DFT results

PET-MAD-S 1.6 (machine-learned potential) predicts that tetragonal AcSBr (P4/nmm) has a c44 of 9.95 GPa, an isotropic Poisson ratio (VRH) of 0.356, a polycrystalline P-wave velocity of 3.545 km/s, a transverse acoustic velocity vT in polycrystalline form of 1.676 km/s and an elastic-constant Debye temperature TD of 177.9 K.
SevenNet-l3i5 (machine-learned potential) predicts that rhombohedral NiPtO3 (R-3) (remark: not the ground state) has a c44 of 48.82 GPa, an isotropic Poisson ratio (VRH) of 0.343, a polycrystalline P-wave velocity of 5.015 km/s, a transverse acoustic velocity vT in polycrystalline form of 2.454 km/s and an elastic-constant Debye temperature TD of 369.0 K.
GGA-PBEsol gives trigonal CsKSSe (P3m1) a c44 of 10.24 GPa, an isotropic Poisson ratio (VRH) of 0.288, a polycrystalline P-wave velocity of 2.900 km/s, a transverse acoustic velocity vT in polycrystalline form of 1.583 km/s and an elastic-constant Debye temperature TD of 158.8 K.
PET-OMAD-S (machine-learned potential) gives rhombohedral Hg7SeTe6 (R3m) a c44 of 9.29 GPa, an isotropic Poisson ratio (VRH) of 0.377, a polycrystalline P-wave velocity of 2.650 km/s, a transverse acoustic velocity vT in polycrystalline form of 1.176 km/s and an elastic-constant Debye temperature TD of 122.2 K.
GGA-PBEsol gives cubic W3Mn (Fm-3m) a c44 of 131.6 GPa, a maximum local spin moment of 0.810 Bohr magnetons, an isotropic Poisson ratio (VRH) of 0.293, a polycrystalline P-wave velocity of 5.115 km/s, a transverse acoustic velocity vT in polycrystalline form of 2.766 km/s and an elastic-constant Debye temperature TD of 377.0 K.
PET-OMAD-S (machine-learned potential) gives rhombohedral Ti3WC2N2 (R-3m) a c44 of 197.2 GPa, an isotropic Poisson ratio (VRH) of 0.247, a polycrystalline P-wave velocity of 7.781 km/s, a transverse acoustic velocity vT in polycrystalline form of 4.508 km/s and an elastic-constant Debye temperature TD of 699.3 K.
MACE-MPA-0 (machine-learned potential) gives trigonal HgZn2Se2Te (P3m1) a c44 of 15.70 GPa, an isotropic Poisson ratio (VRH) of 0.325, a polycrystalline P-wave velocity of 3.372 km/s, a transverse acoustic velocity vT in polycrystalline form of 1.716 km/s and an elastic-constant Debye temperature TD of 188.5 K.
HSE gives rhombohedral Na3Sc2AlSb3H3 (R3) (remark: doubtful: the cell is unstable against strain in DFT) a c44 of 13.69 GPa and an isotropic Poisson ratio (VRH) of 0.387.
PET-OMAD-S (machine-learned potential) gives In5Ga2P7 (R3m) a c44 of 29.33 GPa, an isotropic Poisson ratio (VRH) of 0.291, a Vickers hardness (empirical model) of 5.012 GPa, a polycrystalline P-wave velocity of 4.934 km/s, a transverse acoustic velocity vT in polycrystalline form of 2.681 km/s and an elastic-constant Debye temperature TD of 309.1 K.
PET-OMat-S (machine-learned potential) gives rhombohedral Hf2ZrN2 (R3m) a c44 of 93.63 GPa, an isotropic Poisson ratio (VRH) of 0.262, a polycrystalline P-wave velocity of 5.434 km/s, a transverse acoustic velocity vT in polycrystalline form of 3.084 km/s and an elastic-constant Debye temperature TD of 421.9 K.
SevenNet-l3i5 (machine-learned potential) predicts that rhombohedral LiYTi2O6 (R3) has a c44 of 25.22 GPa, an isotropic Poisson ratio (VRH) of 0.365, a polycrystalline P-wave velocity of 6.126 km/s, a transverse acoustic velocity vT in polycrystalline form of 2.821 km/s and an elastic-constant Debye temperature TD of 421.5 K.
SevenNet-0 (machine-learned potential) gives rhombohedral Cs2K2ZnSb2 (R-3m) a c44 of 4.60 GPa, an isotropic Poisson ratio (VRH) of 0.228, a polycrystalline P-wave velocity of 2.053 km/s, a transverse acoustic velocity vT in polycrystalline form of 1.218 km/s and an elastic-constant Debye temperature TD of 108.8 K.
MACE-MPA-0 (machine-learned potential) predicts that tetragonal Ba7ScBi2O2 (I4/mmm) has a c44 of 9.60 GPa, an isotropic Poisson ratio (VRH) of 0.245, a polycrystalline P-wave velocity of 2.582 km/s, a transverse acoustic velocity vT in polycrystalline form of 1.500 km/s and an elastic-constant Debye temperature TD of 146.8 K.
PET-OMAD-S (machine-learned potential) gives ZrHfMo (P3m1) a c44 of 51.48 GPa, an isotropic Poisson ratio (VRH) of 0.378, a polycrystalline P-wave velocity of 3.955 km/s, a transverse acoustic velocity vT in polycrystalline form of 1.755 km/s and an elastic-constant Debye temperature TD of 220.9 K.
MACE-MPA-0 (machine-learned potential) gives trigonal Y6O6TeS2 (P-31m) a c44 of 60.26 GPa, an isotropic Poisson ratio (VRH) of 0.259, a polycrystalline P-wave velocity of 5.677 km/s, a transverse acoustic velocity vT in polycrystalline form of 3.236 km/s and an elastic-constant Debye temperature TD of 411.5 K.
MACE-MPA-0 (machine-learned potential) gives tetragonal Ce2FeNiN (P4/mmm) a c44 of 9.26 GPa and an isotropic Poisson ratio (VRH) of 0.377.
MACE-MPA-0 (machine-learned potential) predicts that tetragonal Sc2ZrAlC (P4/mmm) has a c44 of 84.24 GPa, an isotropic Poisson ratio (VRH) of 0.192, a polycrystalline P-wave velocity of 7.286 km/s, a transverse acoustic velocity vT in polycrystalline form of 4.497 km/s and an elastic-constant Debye temperature TD of 561.9 K.
PET-OMat-S (machine-learned potential) gives tetragonal Ta3TiRh4 (I4/mmm) a c44 of 85.02 GPa, an isotropic Poisson ratio (VRH) of 0.373, a polycrystalline P-wave velocity of 4.748 km/s, a transverse acoustic velocity vT in polycrystalline form of 2.140 km/s and an elastic-constant Debye temperature TD of 286.8 K.
SevenNet-0 (machine-learned potential) predicts that tetragonal Nb8Mn (I4/mmm) has a c44 of 22.19 GPa, an isotropic Poisson ratio (VRH) of 0.439, a polycrystalline P-wave velocity of 4.968 km/s, a transverse acoustic velocity vT in polycrystalline form of 1.639 km/s and an elastic-constant Debye temperature TD of 213.7 K.
MACE-MPA-0 (machine-learned potential) gives hexagonal CrCo7 (P-6m2) a c44 of 84.38 GPa, an isotropic Poisson ratio (VRH) of 0.284, a polycrystalline P-wave velocity of 6.142 km/s, a transverse acoustic velocity vT in polycrystalline form of 3.373 km/s and an elastic-constant Debye temperature TD of 506.1 K.
GGA-PBEsol predicts that rhombohedral ZnHfN2 (R-3m) has a c44 of -4.26 GPa.
PET-OMat-S (machine-learned potential) predicts that tetragonal TiNb2PtCu6 (P4mm) has a c44 of 91.50 GPa, an isotropic Poisson ratio (VRH) of 0.356, a polycrystalline P-wave velocity of 4.670 km/s, a transverse acoustic velocity vT in polycrystalline form of 2.207 km/s and an elastic-constant Debye temperature TD of 306.9 K.
PET-MAD-S 1.6 (machine-learned potential) predicts that tetragonal ZrV5C6 (P4/mmm) has a c44 of 122.9 GPa, an isotropic Poisson ratio (VRH) of 0.230, a polycrystalline P-wave velocity of 8.545 km/s, a transverse acoustic velocity vT in polycrystalline form of 5.059 km/s and an elastic-constant Debye temperature TD of 779.4 K.
EAM (force field) predicts that tetragonal Ta3Au2 (I4/mmm) (remark: doubtful: it relaxed to a cell whose proportions differ from the given one's by over 8%) has a c44 of 65.05 GPa, an isotropic Poisson ratio (VRH) of 0.375, a polycrystalline P-wave velocity of 3.563 km/s, a transverse acoustic velocity vT in polycrystalline form of 1.595 km/s and an elastic-constant Debye temperature TD of 203.5 K.